Computed values

- CaMgP₂Se₆ (space group R3): r2SCAN+rVV10 and r2SCAN (remark: signs depend on the cell's orientation) piezoelectric stress coefficient e11 0.00 C/m2, piezoelectric stress coefficient e14 0.00 C/m2, piezoelectric stress coefficient e15 0.01 C/m2, piezoelectric stress coefficient e22 -0.08 C/m2, piezoelectric stress coefficient e31 -0.01 C/m2, piezoelectric stress coefficient e33 -0.01 C/m2
- La₁₂CoNiSb₁₀Te₂ (space group Pmm2), double counting: fixed, bands: r2scan, kelvin: 600: r2SCAN+DMFT at 600 K with a fixed double counting, paramagnetic DMFT bandgap Eg in the PM phase 0.0 eV, largest dynamically screened local magnetic moment along a single axis in the paramagnetic phase (DMFT) 1.17 Bohr magnetons, largest single-axis instantaneous local moment from dynamical mean-field theory 1.60 Bohr magnetons